DFT results

| crystal | symmetry | functional | spin magnetisation [T] |
|---|---|---|---|
| Ni₂CoSb | P4/mmm | r2SCAN + SOC | 0.45 |